Calculated properties

* Fe₂Rh intermetallic [Fd-3m]: rev-vdW-DF2 unit cell volume (24 atoms) 287.0 Å³
* lanthanum zinc oxide (La₂ZnO₂) [I4/mmm]: vdW-DF3-opt1 unit cell volume (Z = 2) 213.0 Å³, volume per atom 21.30 Å³
* Bi₃Sb₂S₂ [C2/m]: r²SCAN unit cell volume 431.0 Å³, number of atoms in the cell 14
* Ti₂Pt₃ intermetallic [C2/m]: EAM (force field) volume of the conventional unit cell 157.9 Å³, number of formula units Z 2, volume per atom 15.79 Å³
* tantalum vanadium nitride (TaVN₂) [P3m1]: PET-OMAD-S (machine-learned potential) volume of the unit cell 92.03 Å³, number of atoms in the cell 8
* SrSb4O6Br2 [I4/mmm]: HSE06+D3(BJ) cell volume V 436.9 Å³, number of formula units Z 2
* lithium manganese chloride (Li₂MnCl₄) [I-4]: PET-OMat-S (machine-learned potential) unit cell volume (Z = 2) 347.2 Å³, volume per atom 24.80 Å³
* hafnium ruthenium nitride (HfRuN) [P4/nmm]: LAK unit cell volume (Z = 2) 77.39 Å³
* bismuth cobalt iron oxide (Bi₂CoFeO₆) [P4mm]: r2SCANh unit-cell volume (10 atoms) 130.7 Å³
* RbGeIO₆ [P312]: r2SCAN+rVV10 unit cell volume 138.6 Å³, number of atoms in the cell 9, volume per atom 15.40 Å³
* FeAgPd₅Cu₂ intermetallic [Fmm2]: PBEsol unit cell volume (Z = 4) 497.2 Å³
* sodium ruthenium oxide (NaRuO₃) [P2₁/c]: PBEsol unit cell volume (20 atoms) 349.9 Å³
* Pd₃CuGa₂ intermetallic [P4/mmm]: HSE12s conventional cell volume (6 atoms) 84.74 Å³
* lutetium chromium tantalum oxide (Lu₂CrTaO₇) [Imma]: r2SCAN+U unit-cell volume (Z = 4) 514.8 Å³
* Cs₂AgInCl₆ double perovskite: revTPSS cell volume (40 atoms) 1171 Å³, volume per atom 29.27 Å³
* Zn2SSe [Cm]: r²SCAN unit cell volume 337.8 Å³, number of atoms in the cell 16, volume per atom 21.11 Å³
* SrNi2Si2 [I4/mmm]: PET-OMat-S (machine-learned potential) unit cell volume (Z = 2) 166.2 Å³, volume per atom 16.62 Å³
* Li₄H₁₆As₃PC₄O₁₂ [P1]: r2SCAN+D3(BJ) cell volume 407.3 Å³, number of atoms in the cell 40
* Mo₃Mn₅ intermetallic [P4/mmm]: PBEsol cell volume 100.4 Å³, number of atoms in the cell 8
* Ta₃Sn intermetallic [Pm-3n]: SevenNet-0 (machine-learned potential) unit cell volume 151.4 Å³, number of atoms in the cell 8
* indium aluminum gallium selenide (In₂AlGaSe₄) [P1]: r²SCAN volume of the unit cell (8 atoms) 223.5 Å³
* Ca₂Ag₂Al₃Ga₃ intermetallic [C2]: r²SCAN unit cell volume 397.2 Å³, number of formula units Z 2
* Ag₃In intermetallic [P6₃/mmc]: r²SCAN unit cell volume 146.7 Å³, number of formula units Z 2
* CuMn2V3(PO4)6 [P1]: HSE06 cell volume (Z = 1) 433.4 Å³